DFT results

formula; symmetry; system; method; median heat-carrier MFP [nm]; median phonon group velocity (heat-carrying modes) [km/s]; median τph (heat carriers) [ps]
Ba1 Bi1 Li1; P63/mmc, #194; at 300 K; r2SCAN+rVV10; 33; 1.5; 20
La1 Rb1 S1 Se1; R3m, #160; at 300 K; r2SCAN+rVV10; 20; 1.8; 11
BaMn2FeSi2O9; C2; at 300 K; r2SCAN+U; 3.9; 2.5; 1.7
B6 Ba3 H2 O13; Pc, #7; at 600 K; r²SCAN; 1.9; 2.7; 0.90
P1 Sr1; P-62m, #189; at 600 K; r2SCAN+rVV10; 19; 2.7; 6.3
half-Heusler ZrNiGe; F-43m; at 600 K; r²SCAN; 21; 3.1; 6.2
Bi1 I1 Ni1 O6; P-31c, #163; at 300 K; r²SCAN; 23; 2.2; 10
In1 S6 Sc1 Y2; R3, #146; at 600 K; r²SCAN; 19; 2.4; 6.3
laihunite (Fe3Si2O8); -; at 600 K; r2SCAN+U; 18; 3.7; 4.4
CdCl2-type CoCl2; R-3m; at 300 K; r2SCAN+U+rVV10; 19; 2.7; 5.6
BaLaGa3O7; Cmm2; at 300 K; r²SCAN; 15; 2.4; 5.2
gamma-Nb4N3; I4/mmm, #139; at 600 K; r²SCAN; 13; 2.6; 5.9
CuAl5Te8; C2; at 300 K; r2SCAN+rVV10; 100; 1.9; 50
Ba6 Ce1 O8; Fm-3m, #225; at 300 K; r²SCAN; 7.7; 2.4; 4.1
double perovskite CaMnTi2O6; P42mc, #105; at 300 K; r2SCAN+U; 19; 4.1; 5.2
Gd3 O3 Sb1; C2/m, #12; at 600 K; r²SCAN; 10; 2.1; 4.7